Computed values

Pb2ZrTiO6 (P4mm) was studied in DFT-PBEsol, where its unit cell volume (10 atoms) equals 135.4 Å³.
Within MEAM (force field), Co2Pd (I4/mmm) is found to have a unit cell volume of 73.77 Å³ and a number of formula units Z of 2.
rock-salt HfC (Fm-3m) was studied in PET-OMAD-S (machine-learned potential), where its unit cell volume equals 97.98 Å³ and its number of formula units Z equals 4.
LiZn2ScO4 (I-42m) was studied in DFT-PBEsol, where its unit cell volume (16 atoms) equals 190.6 Å³.